When orthorhombic CeBaLiO3 (Cmcm, No. 63) is calculated with DFT-HSE06, the calculated E_gap is 1.90 eV.

We ran DFT-HSE06 on triclinic (C2H6)(CH4)(HCl)2(PBrF2) (P-1, No. 2) and found that its calculated E_gap is 6.08 eV.

As measured, Al0.8Ga0.2Sb (alloy, F-43m) has a band gap of 1.49 eV (300 K, cast ingot, p-type 8.6e17 to 2.8e18 cm-3, optical). When orthorhombic Al4GaSb5 (Imm2, No. 44) is calculated with DFT-HSE06, the calculated E_gap is 1.61 eV.

When Rb2CaCuF6 (P4/mmm) is calculated with DFT-HSE06, the calculated E_gap is 4.16 eV.